perovskite YScO3, O_i center by HSE06 hybrid DFT (remark: further charges may be stable) -> transition level above valence band (0/-2) 2.50 eV, transition level below conduction band (0/-2) 3.83 eV
tetragonal sodium thallium niobium oxide (Na2TlNbO4) in No. 121, (100) surface, 14.7 Å thick by DFT (PBEsol) -> mean distance to the nearest neighbour 2.066 Å, distance between the film's outermost nuclei 13.67 Å, shortest distance between two atoms 1.816 Å
tetragonal strontium iron aluminum oxide (Sr2FeAlO6) in No. 123 by r²SCAN+U -> density 5.31 g/cm³
monoclinic thallium zirconium tungsten oxide (Tl2ZrW3O12) in No. 5 by r2SCAN meta-GGA -> electrons per atom (filled shells, W 5d) 3.1, band centre from the valence band top (filled shells, W 5d) -4.04 eV, electrons per atom (filled shells, O 2p) 4.8, band centre from the valence band top (filled shells, O 2p) -2.23 eV
tetragonal La3Ag intermetallic in No. 123, (100) surface, outermost layer a half layer of La, subsurface LaAg by r2SCAN meta-GGA -> work function 2.88 eV
monoclinic K2PbCl4F2 in No. 12 by r²SCAN+rVV10 -> theoretical least direct gap 2.16 eV, theoretical band gap with spin-orbit coupling 2.18 eV
monoclinic Ag2TeO3 in No. 14, V_Ag center, 4e (0.26, 0.75, 0.89) by r²SCAN with HSE06 band edges (remark: further charges may be stable) -> transition level above valence band (0/-1) 0.61 eV, transition level below conduction band (0/-1) 2.50 eV
triclinic Na4Ge2Se5 in No. 2 by r²SCAN+rVV10 -> electrons per atom (filled shells, Ge 4s) 1.3, band centre from the valence band top (filled shells, Ge 4s) -8.89 eV, electrons per atom (filled shells, Ge 4p) 2.4, electrons per atom (filled shells, Se 4p) 4.8, band centre from the valence band top (filled shells, Se 4p) -1.55 eV
cubic PuSb4O12 in No. 204 by r2SCAN meta-GGA -> energy above hull 3 meV/atom, cohesive energy 4.59 eV/atom, density 6.97 g/cm³, formation energy with spin-orbit coupling -1.787 eV/atom
monoclinic NH4BAsO4F in No. 9 by r²SCAN and r²SCAN+rVV10 -> highest polar longitudinal frequency 3496 cm-1
tetragonal Ti2Co2Cu2GaAl in No. 115 by SevenNet-l3i5 (machine-learned potential) (remark: doubtful: it relaxed to a cell whose proportions differ from the given one's by over 8%) -> lowest optical phonon at the zone centre (negative if imaginary) 95.59 cm⁻¹
orthorhombic tantalum titanium germanide (TaTiGe) in No. 69 by HSE06 hybrid DFT -> lowest optical phonon at the zone centre (negative if imaginary) 110.9 cm⁻¹